First-principles data

Calculations on orthorhombic Sc$_{2}$TiSe$_{4}$ (Cmmm, no. 65) (constrained to the Sc$_{2}$HfSe$_{4}$ lattice) with HSE06 yield a theoretical energy band gap of 0.00 eV. Calculations on tetragonal Ba$_{2}$Sr$_{2}$Zn$_{4}$Si$_{3}$Ge (I4mm, no. 107) with PBEsol yield a theoretical energy band gap of 0.00 eV. With r2SCAN+U, we obtain for La2ZnNiO6 (R-3) a theoretical energy band gap of 1.26 eV. Calculations on tetragonal Tl$_{2}$CaCdCl$_{6}$ (P4mm, no. 99) with HSE06 yield a theoretical energy band gap of 5.27 eV.